DFT results

At the Eliashberg theory (on r²SCAN's linear response, with PBEsol's spin-orbit correction) level, GaPtCa (Pnma) shows a product λ⟨ω²⟩ of EPC constant and mean square phonon frequency of 91.5 meV² and a r2SCAN logarithmically averaged phonon energy ħω_log, with the spin-orbit coupling correction if any of 10.4 meV.